Computed values

r2SCAN+U predicts that chromium tantalate in P21/c has an elastic stiffness constant C46 of -51.7 GPa.
r2SCAN meta-GGA gives Fe2VSe4 in C2/m an elastic stiffness constant C11 of 31.1 GPa, an elastic stiffness constant C12 of 20.5 GPa, an elastic stiffness constant C13 of 27.7 GPa, an elastic stiffness constant C22 of 107 GPa, an elastic stiffness constant C23 of 30.1 GPa and an elastic stiffness constant C33 of 80.3 GPa.
r2SCAN meta-GGA gives Nb5Mo4Zn in P4/mmm an elastic stiffness constant C11 of 349 GPa, an elastic stiffness constant C12 of 149 GPa, an elastic stiffness constant C13 of 137 GPa, an elastic stiffness constant C33 of 326 GPa, an elastic stiffness constant C44 of 59.5 GPa and an elastic stiffness constant C66 of 65.2 GPa.
r2SCAN meta-GGA gives platinum(IV) sulfide in Pnma an elastic stiffness constant C11 of 153 GPa, an elastic stiffness constant C12 of 68.4 GPa, an elastic stiffness constant C13 of 67.8 GPa, an elastic stiffness constant C22 of 199 GPa, an elastic stiffness constant C23 of 51.5 GPa and an elastic stiffness constant C33 of 98.8 GPa.
r2SCAN meta-GGA gives Ca2Ag3In2 in C2/m an elastic stiffness constant C46 of 2.7 GPa.
r2SCAN+rVV10 predicts that C26H20N2O2S4 in P-1 has an elastic stiffness constant C11 of 23.4 GPa, an elastic stiffness constant C12 of 9.2 GPa, an elastic stiffness constant C13 of 3.8 GPa, an elastic stiffness constant C22 of 15.3 GPa, an elastic stiffness constant C23 of 8.1 GPa and an elastic stiffness constant C33 of 28.9 GPa.
r2SCAN+rVV10 predicts that SrLaPd in Cmcm has an elastic stiffness constant C44 of 17.5 GPa, an elastic stiffness constant C55 of 13.0 GPa and an elastic stiffness constant C66 of 9.0 GPa.
r2SCAN+U predicts that Sr4CrTaO8 in Cmmm has an elastic stiffness constant C11 of 245 GPa, an elastic stiffness constant C12 of 77.7 GPa, an elastic stiffness constant C13 of 92.6 GPa, an elastic stiffness constant C22 of 253 GPa, an elastic stiffness constant C23 of 76.9 GPa and an elastic stiffness constant C33 of 242 GPa.
r2SCAN meta-GGA gives Sc2PdZn6 in C2/m an elastic stiffness constant C11 of 152 GPa, an elastic stiffness constant C12 of 60.0 GPa, an elastic stiffness constant C13 of 79.3 GPa, an elastic stiffness constant C22 of 140 GPa, an elastic stiffness constant C23 of 103 GPa and an elastic stiffness constant C33 of 121 GPa.
r2SCAN+rVV10 gives CaBi2F12 in P-1 an elastic stiffness constant C11 of 30.5 GPa, an elastic stiffness constant C12 of 8.3 GPa, an elastic stiffness constant C13 of 13.2 GPa, an elastic stiffness constant C22 of 34.6 GPa, an elastic stiffness constant C23 of 20.6 GPa and an elastic stiffness constant C33 of 38.7 GPa.
r2SCAN meta-GGA gives silver yttrium molybdate in P-1 an elastic stiffness constant C11 of 119 GPa, an elastic stiffness constant C12 of 43.3 GPa, an elastic stiffness constant C13 of 84.5 GPa, an elastic stiffness constant C22 of 110 GPa, an elastic stiffness constant C23 of 48.1 GPa and an elastic stiffness constant C33 of 210 GPa.
r2SCAN meta-GGA predicts that Zr2IrPt in Pmc21 has an elastic stiffness constant C44 of 38.2 GPa, an elastic stiffness constant C55 of 75.2 GPa and an elastic stiffness constant C66 of 63.9 GPa.
r2SCAN+rVV10 predicts that Cs2GeCl5F in I4mm has an elastic stiffness constant C11 of 25.5 GPa, an elastic stiffness constant C12 of 6.5 GPa, an elastic stiffness constant C13 of 11.8 GPa, an elastic stiffness constant C33 of 25.7 GPa, an elastic stiffness constant C44 of 10.6 GPa and an elastic stiffness constant C66 of 5.7 GPa.
r2SCAN meta-GGA gives Cu5Ge2Se7 in C2 an elastic stiffness constant C11 of 109 GPa, an elastic stiffness constant C12 of 57.6 GPa, an elastic stiffness constant C13 of 45.2 GPa, an elastic stiffness constant C22 of 94.0 GPa, an elastic stiffness constant C23 of 60.4 GPa and an elastic stiffness constant C33 of 103 GPa.
r2SCAN meta-GGA predicts that α-gadolinium pyrosilicate has an elastic stiffness constant C44 of 28.5 GPa, an elastic stiffness constant C55 of 54.8 GPa, an elastic stiffness constant C66 of 53.0 GPa, an elastic stiffness constant C14 of 1.1 GPa, an elastic stiffness constant C15 of 20.1 GPa and an elastic stiffness constant C16 of 5.8 GPa.
r2SCAN meta-GGA gives Sc3Ru4Si in P4/mmm an elastic stiffness constant C11 of 321 GPa, an elastic stiffness constant C12 of 94.1 GPa, an elastic stiffness constant C13 of 106 GPa, an elastic stiffness constant C33 of 302 GPa, an elastic stiffness constant C44 of 39.9 GPa and an elastic stiffness constant C66 of 65.8 GPa.
r2SCAN meta-GGA predicts that Ca3Pt7Si4 in C2/m has an elastic stiffness constant C46 of -0.7 GPa.
r2SCAN meta-GGA gives Tm2O3 in C2/m an elastic stiffness constant C44 of 46.5 GPa, an elastic stiffness constant C55 of 88.2 GPa, an elastic stiffness constant C66 of 111 GPa, an elastic stiffness constant C15 of 18.4 GPa, an elastic stiffness constant C25 of 19.4 GPa and an elastic stiffness constant C35 of -6.7 GPa.
r2SCAN meta-GGA gives Na6HF5 in C2/m an elastic stiffness constant C11 of 89.2 GPa, an elastic stiffness constant C12 of 24.7 GPa, an elastic stiffness constant C13 of 29.0 GPa, an elastic stiffness constant C22 of 89.6 GPa, an elastic stiffness constant C23 of 29.1 GPa and an elastic stiffness constant C33 of 85.2 GPa.
r2SCAN meta-GGA gives Hg2ZnS3 in Cmc21 an elastic stiffness constant C44 of 17.0 GPa, an elastic stiffness constant C55 of 16.6 GPa and an elastic stiffness constant C66 of 18.9 GPa.
r2SCAN+rVV10 predicts that Pb2(HF2)(PF6)F2 in P-1 has an elastic stiffness constant C45 of -1.7 GPa, an elastic stiffness constant C46 of 2.0 GPa and an elastic stiffness constant C56 of -2.9 GPa.
r2SCAN meta-GGA gives NdP5 in P21/m an elastic stiffness constant C11 of 96.4 GPa, an elastic stiffness constant C12 of 40.8 GPa, an elastic stiffness constant C13 of 38.4 GPa, an elastic stiffness constant C22 of 164 GPa, an elastic stiffness constant C23 of 39.0 GPa and an elastic stiffness constant C33 of 133 GPa.
r2SCAN+U predicts that ZnMnO2 in I-42d has an elastic stiffness constant C11 of 159 GPa, an elastic stiffness constant C12 of 125 GPa, an elastic stiffness constant C13 of 122 GPa, an elastic stiffness constant C33 of 148 GPa, an elastic stiffness constant C44 of 51.3 GPa and an elastic stiffness constant C66 of 49.0 GPa.
r2SCAN meta-GGA gives SrIr2In9 in P6/mmm an elastic stiffness constant C11 of 124 GPa, an elastic stiffness constant C12 of 72.9 GPa, an elastic stiffness constant C13 of 36.7 GPa, an elastic stiffness constant C33 of 94.4 GPa and an elastic stiffness constant C44 of 33.9 GPa.